Task: estimate the hybrid DFT (HSE06) result for Rb2MgPu3O12 [R-3m].
Answer: calculated least direct gap 2.69 eV

Task: estimate the hybrid DFT (HSE06) result for Fe₂Ga₂O₅ [P3̄m1].
Answer: density of states within about 0.2 eV of the Fermi level 0.116 states/eV per atom, spin polarisation near the Fermi level -86.35 % and largest spin moment on one atom 3.650 μB

Task: estimate the r²SCAN+rVV10 result for C4H8Br4Si [P-421c].
Answer: electron density of states mass 2.4 m_e, effective density of conduction states at 300 K 9.1e+19 per cm³, distance to the next conduction band 0.00 eV, hole mass 9.5 m_e, hole density of states mass 23 m_e and effective density of valence states at 300 K 2.7e+21 per cm³

Q: What does DFT (r2SCAN) give for Rb₃Sr₂TaO₆ [C2/m]?
A: The electron effective mass is 0.58 electron masses.

Task: estimate the DFT (r2SCAN) result for ScAg2Zn [F-43m].
Answer: electrons per atom (filled shells, Sc 3d) 2.1, band centre from the Fermi level (filled shells, Sc 3d) -1.78 eV, electrons per atom (filled shells, Ag 4d) 9.8, band centre from the Fermi level (filled shells, Ag 4d) -5.06 eV, electrons per atom (filled shells, Zn 3d) 10 and band centre from the Fermi level (filled shells, Zn 3d) -7.45 eV

Task: estimate the r²SCAN+U result for Zn3Mn9O16 [P-4m2] (at 300 K).
Answer: lattice thermal conductivity 16 W/(m K), isotopically pure lattice thermal conductivity 16 W/(m K), lattice thermal conductivity in 100 nm grains 8.2 W/(m K), lattice thermal diffusivity 5.4 mm²/s, isochoric heat capacity 2.90 MJ/(m³ K) and heat capacity weighted anharmonic linewidth percent of frequency 1.5

Q: What does DFT (r2SCAN) give for Ba₂IrZn [Amm2]?
A: The field gradient Vzz (Zn) is -8.68 ×10²¹ V/m², the field gradient's asymmetry (Zn) is 0.36, the quadrupole coupling size (Zn) is 25.6 MHz and the highest NQR line (Zn) is 7.50 MHz.

Q: What does WC give for a titanium-for-aluminum substitution (site 1 of 5) in Ga₃Al₅As₄Sb₄ [P1] (1-in-10 replacement) (remark: doubtful: the moment doesn't fit the electron count, so bands are partly filled on this k-mesh)?
A: The net spin moment of the cell is 0.833 μB and the largest spin moment on one atom is 0.519 μB.

Q: What does HSE06 + spin-orbit coupling give for electrons in Ba2Ca2P2Se [I4/mmm]?
A: The Seebeck coefficient at 300 K (doping 1e+18 per cm³) is -390 μV/K, the Seebeck coefficient at 300 K (doping 1e+19 per cm³) is -202 μV/K and the Seebeck coefficient at 300 K (doping 1e+20 per cm³) is -69 μV/K.

Task: estimate the hybrid DFT (HSE06) result for the oxygen self-interstitial in YGG garnet.
Answer: transition level above valence band (+1/0) 1.04 eV, transition level below conduction band (+1/0) 4.30 eV, transition level above valence band (0/-2) 3.48 eV and transition level below conduction band (0/-2) 1.87 eV

Task: estimate the DFT (r2SCAN) result for Zr₆FeSi₂ [P6̄2m].
Answer: permittivity at 633 nm (ε1) -0.87 and permittivity at 633 nm (ε2) 20

Q: What does DFT (r2SCAN) give for Na3IrO4 [Cmmm]?
A: The cohesive energy with spin-orbit coupling is 4.08 eV/atom.

Task: estimate the DFT (r2SCAN) result for Cu₂P₇ [C2/m].
Answer: distance to the next valence band 0.16 eV

Task: estimate the r²SCAN+SOC result for TaPtGe [P2₁/m].
Answer: calculated band gap 0.00 eV

Q: What does r²SCAN+rVV10 with HSE06 band edges give for the hydrogen interstitial in beta-germanium disulphide [P2₁/c] (at the chemical potential limit most favorable to the defect)?
A: The formation energy with Fermi level in mid gap is 1.35 eV.

Task: estimate the HSE06 + spin-orbit coupling result for p-type conduction in In₂GeTe [I4̄2d].
Answer: Seebeck coefficient at 300 K (doping 1e+18 per cm³) 379 μV/K, Seebeck coefficient at 300 K (doping 1e+19 per cm³) 216 μV/K, Seebeck coefficient at 300 K (doping 1e+20 per cm³) 96 μV/K and Seebeck coefficient at 300 K (doping 1e+21 per cm³) 34 μV/K

Task: estimate the hybrid DFT (HSE06) result for a complex of a gallium-for-hafnium substitution and an yttrium-for-hafnium substitution in hafnium zirconate (HfZrO₄) [Pc] (modeled as an ordered alloy).
Answer: net spin moment (charge -1) 1 μB and net spin moment (charge -2) 0 μB

Q: What does r²SCAN+D3(BJ) give for SbH₄I [P4/nmm]?
A: The electron effective mass is 1.12 electron masses.

Q: What does r²SCAN+rVV10 give for Rb3IBrF [C2/m]?
A: The nearest neighbours (Rb–F) is 2.67 Å, the nearest neighbours (Rb–Br) is 3.48 Å and the nearest neighbours (Rb–I) is 3.65 Å.

Task: estimate the r²SCAN-L result for Au₂GeSSe₂ [Cmc2₁].
Answer: volume 27.2 Å³ per atom

Q: What does DFT (r2SCAN) give for CaSn₂O₅ [P1̄]?
A: The vibrational free energy (50 K) is 65 meV/atom, the vibrational free energy (100 K) is 64 meV/atom, the vibrational free energy (200 K) is 55 meV/atom, the vibrational free energy (298 K) is 38 meV/atom, the vibrational free energy (600 K) is -49 meV/atom and the vibrational free energy (1000 K) is -220 meV/atom.

Task: estimate the DFT (r2SCAN) result for SrCuAs₂ [P4/nmm].
Answer: volume 21.7 Å³ per atom

Task: estimate the DFT (r2SCAN) result for Mg5TiIn2 [Amm2].
Answer: volume 21.2 Å³ per atom

Task: estimate the r²SCAN+rVV10 with HSE06 band edges result for S on O's site in C22H24N4O4Zn [P-1] (site 2i at 0.16 0.16 0.03).
Answer: unpaired electrons (charge +1) 1 and unpaired electrons (charge 0) 0.00

Q: What does DFT (r2SCAN) give for Y₃AlN [Pm3̄m] (remark: metallic, and in good metals electrons carry most of the heat)?
A: The electronic thermal conductivity by Wiedemann Franz at 300 K is 29 W/(m K), the bulk over shear modulus is 1.30, the longitudinal sound speed is 6.34 km/s, the transverse sound speed is 3.91 km/s, the mean sound speed is 4.31 km/s, the Debye temperature is 460 K and the minimum lattice thermal conductivity is 1.0 W/(m K).

Task: estimate the DFT (r2SCAN) result for PdPtZn2 [P4/mmm].
Answer: volume 14.0 Å³ per atom

Q: What does r²SCAN+rVV10 give for LaAsTe(001) covered by MoP₂(010)?
A: The shortest distance across is 2.55 Å and the interface dipole is 0.92 eV.

Q: What does hybrid DFT (HSE06) give for conduction electrons in NaCl-type erbium monoantimonide?
A: The Seebeck coefficient at 300 K (doping 1e+18 per cm³) is -5 μV/K, the Seebeck coefficient at 300 K (doping 1e+19 per cm³) is -5 μV/K, the Seebeck coefficient at 300 K (doping 1e+20 per cm³) is -5 μV/K and the Seebeck coefficient at 300 K (doping 1e+21 per cm³) is -8 μV/K.

Task: estimate the DFT (r2SCAN) result for iron diindium tetrasulfide (FeIn₂S₄) [Fd3̄m].
Answer: bulk over shear modulus 2.55, longitudinal sound speed 5.07 km/s, transverse sound speed 2.58 km/s, mean sound speed 2.89 km/s, Debye temperature 309 K and minimum lattice thermal conductivity 0.74 W/(m K)

Q: What does r²SCAN with HSE06 band edges give for a tantalum-for-hafnium substitution in hafnium(IV) sulfide (HfS₂) [Fd3̄m] (at the chemical potential limit most favorable to the defect) (remark: further charges may be stable)?
A: The formation energy with Fermi level at valence band top (charge +1) is -0.89 eV, the formation energy with Fermi level at valence band top (charge -1) is 2.26 eV and the formation energy with Fermi level at valence band top (charge -2) is 4.38 eV.

Task: estimate the r²SCAN+U result for double perovskite La₂NiPtO₆ (600 K).
Answer: cubic forces at classical thermal displacements percent of harmonic 24, four phonon percent of heat carrying phonons scattering 11 and tunnelling percent of conductivity 20

Task: estimate the DFT (r2SCAN) result for BaGaSnH [P3m1].
Answer: rms displacement at 298 K (Ba, c) 0.113 Å, rms displacement at 298 K (Ba, perpendicular to c) 0.100 Å, rms displacement at 298 K (Ga, c) 0.115 Å, rms displacement at 298 K (Ga, perpendicular to c) 0.095 Å, rms displacement at 298 K (Sn, c) 0.108 Å and rms displacement at 298 K (Sn, perpendicular to c) 0.091 Å